First-principles data

orthorhombic LuCu3ZnS4 (Pmc2_1) by DFT-r2SCAN -> volume 17.7 Å³ per atom
cubic K2LiCrF6 (Fm-3m) by r2SCAN+U -> density 3.33 g/cm³
rhombohedral Ti2InN (R-3m) by DFT-r2SCAN -> logarithmic mean energy of the phonons that couple in r2SCAN 25.4 meV, London penetration depth without defects in r2SCAN 74 nm, coherence length without defects in r2SCAN 60 nm, spread of the superconducting gap over the Fermi surface in r2SCAN 100 %, product of λ and the phonons' mean square energy in r2SCAN 633 meV²
hexagonal ScTiB4 (P6/mmm) by DFT-r2SCAN -> density 4.07 g/cm³, energy above competing phases 2 meV/atom, cohesive energy 6.59 eV/atom, states at Fermi level 0.24 per eV per atom